Computed values

tetragonal BaNdV2O5 (space group P4/mmm), constrained to the BaNdMn2O5 lattice by PBEsol+DMFT => γ 58.932 mJ/(mol K²)
PtPdTe3S (space group P3m1) by PBEsol+DMFT => γ 7.638 mJ/(mol K²)
SrCaRh4Sn4 (space group Cmmm), +1.5% uniaxial strain along [001] by PBEsol+DMFT => γ 10.54 mJ/(mol K²)
orthorhombic Ti3MoGa2 (space group Cmmm) by PBEsol+DMFT => γ 5.250 mJ/(mol K²)
corundum-type V2O3 (space group R-3c), -1.2% biaxial strain in the (10-10) plane by PBEsol+DMFT => γ 75.90 mJ/(mol K²)
Co, (0001) film, about 10 Å thick by PBEsol+DMFT => γ 11.92 mJ/(mol K²)
VZnHgGa (space group Pmma) by PBEsol+DMFT => γ 9.472 mJ/(mol K²)
hexagonal TiCu2 (space group P6/mmm) by PBEsol+DMFT => γ 5.406 mJ/(mol K²)
cubic TiCo (space group Pm-3m), -3.6% strain along [111], no Poisson relaxation by PBEsol+DMFT => γ 8.756 mJ/(mol K²)
hexagonal Ni3Au (space group P63/mmc) by PBEsol+DMFT => γ 101.00 mJ/(mol K²)
K2MgCoH6 (space group P-3m1), at 2.5 GPa by PBEsol+DMFT => γ 9.37 mJ/(mol K²)
cubic Cr3Pt (space group Pm-3m) by PBEsol+DMFT => γ 18.548 mJ/(mol K²)
orthorhombic ScFeC2 (space group Amm2), -0.8% (001) biaxial strain by PBEsol+DMFT => γ 13.144 mJ/(mol K²)
cubic Ni2CoPb (space group F-43m) by PBEsol+DMFT => γ 11.016 mJ/(mol K²)
monoclinic Pt6Ni5Al(1 0 0) slab (space group C2/m), slab thickness = 12.9 Å by PBEsol+DMFT => γ 100.57 mJ/(mol K²)
tetragonal MgSc2Mn (space group P4/mmm) by PBEsol+DMFT => γ 17.944 mJ/(mol K²)